At the PBEsol+DMFT level, Ti2GaN in P63/mmc (+2.25% uniaxial strain along [0001], other dimensions held) shows a Sommerfeld coefficient γ of 4.904 mJ/(mol K²).